First-principles data

| formula | space group | system | theory | remark | result |
|---|---|---|---|---|---|
| RuB | P-6m2 | - | rev-vdW-DF2 | without LO-TO splitting | highest-frequency Γ mode without LO–TO splitting 539 cm-1 |
| Na2InAlSn4 | P2_1, monoclinic | temperature: 900, bands: hse06, carriers: electrons, doping: 19 | perturbation theory (r2SCAN) | - | clamped-ion permittivity ε_∞ used for AMSET transport calculations 19.1 |